## VMo3Se8 in P-6m2, #187, 300 K
r2SCAN+rVV10 results
cubic forces at classical thermal displacements percent of harmonic: 13
four phonon percent of heat carrying phonons scattering: 2
tunnelling percent of conductivity: 0.00

## Sr3ScIrO6 in R-3c, #167, 300 K
r2SCAN results
cubic forces at classical thermal displacements percent of harmonic: 15
four phonon percent of heat carrying phonons scattering: 5
tunnelling percent of conductivity: 7

## Y4AgBiS8 in R3m, #160, 300 K
r2SCAN+rVV10 results
cubic forces at classical thermal displacements percent of harmonic: 20
four phonon percent of heat carrying phonons scattering: 11
tunnelling percent of conductivity: 10

## MgIrTaO6 in P42nm, at 600 K
r2SCAN results
cubic forces at classical thermal displacements percent of harmonic: 21
four phonon percent of heat carrying phonons scattering: 9
tunnelling percent of conductivity: 12

## VO2 in C2/m, #12, 600 K
r2SCAN+U results
cubic forces at classical thermal displacements percent of harmonic: 21
four phonon percent of heat carrying phonons scattering: 8
tunnelling percent of conductivity: 6

## TlAgZnF6 in P-31c, at 300 K
r2SCAN results
cubic forces at classical thermal displacements percent of harmonic: 26
four phonon percent of heat carrying phonons scattering: 21
tunnelling percent of conductivity: 38

## Na2UTeO7 in Ama2, #40, 300 K
r2SCAN results
cubic forces at classical thermal displacements percent of harmonic: 14
four phonon percent of heat carrying phonons scattering: 21
tunnelling percent of conductivity: 28

## SrGe2P2 in P42mc, #105, 300 K
r2SCAN results
cubic forces at classical thermal displacements percent of harmonic: 18
four phonon percent of heat carrying phonons scattering: 12
tunnelling percent of conductivity: 16